1. TeMoO6 (P4cc, #103): DFT (r2SCAN) volume of the unit cell 209.2 Å³, number of formula units Z 2, volume per atom 13.07 Å³
2. AgAl (Cmmm, #65): EAM (force field) (remark: doubtful: it relaxed to a cell whose proportions differ from the given one's by over 8%) volume of the unit cell (Z = 2) 69.38 Å³, volume per atom 17.35 Å³
3. B2 rhodium aluminide: DFT-PBEsol volume of the unit cell 26.53 Å³, number of atoms in the cell 2
4. ZnWN2 (P6_3mc, #186): DFT (r2SCAN) volume of the unit cell 84.40 Å³, number of atoms in the cell 8
5. Na2HgSnS4 (I-42m, #121): DFT (r2SCAN) volume of the unit cell (Z = 2) 430.9 Å³
6. In4Bi3P (P-43m): r²SCAN+rVV10 volume of the unit cell 274.7 Å³, number of atoms in the cell 8
7. CdB2O4 (I4/m): hybrid DFT (HSE06) volume of the unit cell (14 atoms) 148.3 Å³, volume per atom 10.59 Å³
8. LiAgCdSiS4 (I-4, #82): r²SCAN+rVV10 volume of the unit cell (Z = 2) 336.5 Å³
9. SrBiCuS3 (Cmcm, #63): DFT-PBEsol volume of the unit cell (24 atoms) 526.8 Å³, volume per atom 21.95 Å³
10. Sr2GeSiN4 (I-4, #82): DFT-PBEsol volume of the unit cell 216.9 Å³, number of formula units Z 2, volume per atom 13.56 Å³
11. zirconium orthogermanate (P-4m2, #115): DFT (r2SCAN) volume of the unit cell 64.02 Å³, number of formula units Z 1
12. K2HgSe2 (C2/m, #12): DFT-PBEsol volume of the unit cell 368.9 Å³, number of formula units Z 2
13. CdF2 (P63/mmc): hybrid DFT (HSE06) volume of the unit cell 74.34 Å³, number of atoms in the cell 6
14. TaRh2Au (Pmmn, #59): DFT (r2SCAN) volume of the unit cell (Z = 2) 122.5 Å³, volume per atom 15.31 Å³
15. Li5MoO5 (C2/m, #12): DFT (r2SCAN) volume of the unit cell 206.6 Å³, number of atoms in the cell 22, volume per atom 9.390 Å³
16. KYTe2 (R-3m): r²SCAN+rVV10 volume of the unit cell (hexagonal axes) 420.5 Å³, number of formula units Z 3
17. Sr2ZrTiO6 (I4/m): DFT-PBE volume of the unit cell 266.4 Å³, number of formula units Z 2
18. Sc2YN3 (P-3m1, #164): PET-OMat-S (machine-learned potential) volume of the unit cell 75.48 Å³, number of formula units Z 1, volume per atom 12.58 Å³
19. Nb15Sn (Pm-3m): GFN1-xTB (tight binding) volume of the unit cell (16 atoms) 298.9 Å³, volume per atom 18.68 Å³
20. GaSnF7 (P21): r²SCAN+rVV10 volume of the unit cell (18 atoms) 213.8 Å³, volume per atom 11.88 Å³
21. In2Ga2AlP5 (I-4m2, #119): DFT-PBEsol volume of the unit cell 443.4 Å³, number of formula units Z 2, volume per atom 22.17 Å³
22. HfTaSi4 (F222, #22): RPBE volume of the unit cell (24 atoms) 373.7 Å³
23. rutile titanium(IV) oxide (P4_2/mnm, #136): revTPSS volume of the unit cell 63.12 Å³, number of atoms in the cell 6
24. ScBC (Cmcm, #63): rev-vdW-DF2 volume of the unit cell (Z = 4) 127.7 Å³, volume per atom 10.64 Å³